Simulation summary

When TlSiTe2 (No. 121) is calculated with r2SCAN meta-GGA, the cell volume (32 atoms) is 1204 Å³.

We ran SevenNet-0 (machine-learned potential) on Sc3Ti3Ru2Al4 (No. 139) and found that its unit cell volume is 410.4 Å³ and its number of formula units Z is 2.